Computed values

Ba2Fe6O11 in Pnnm, interstitial Mg; r2SCAN+U (remark: with one Fe atom pushed out of its site, with the framework broken); E$_{b}$ of one added Mg atom: 1.65 eV